Sc3PS2 (P-3m1) by r2SCAN → G 65.5 GPa, elastic modulus (E) 162 GPa, Poisson's ratio ν 0.24, density 3.52 g/cm³, incompressibility K 103 GPa, Ranganathan–Ostoja-Starzewski anisotropy index 0.66
TiVN2 (R-3m), under uniaxial strain of +1.2% in the [11-20] direction by PBEsol → cell volume per atom 8.9 Å3/atom
SrNbO2N (Ima2), free holes by r2SCAN with spin–orbit coupling (remark: The undoped crystal's own electrons and holes change the coefficient by 10 μV/K or more up to 10¹⁹ per cm³ at 900 K, and the second set's often at heavier doping and lower temperature too. Those values hang on the gap, and on giving electrons and holes the same relaxation time. r2SCAN usually makes a gap too narrow. HSE06 gives these bands a gap of 1.37 eV) → thermoelectric power at 300 K and a carrier density of 1e+18 cm⁻³ 583 μV/K, thermoelectric power at 300 K and a carrier density of 1e+19 cm⁻³ 385 μV/K, thermoelectric power at 300 K and a carrier density of 1e+20 cm⁻³ 193 μV/K, thermoelectric power at 300 K and a carrier density of 1e+21 cm⁻³ 40 μV/K
GePS (Pnna), temperature: 300 K by r2SCAN+rVV10 → frequency ω at which the normalized cumulative κL reaches 50% 54 cm-1, frequency ω at which the normalized cumulative κL reaches 90% 121 cm-1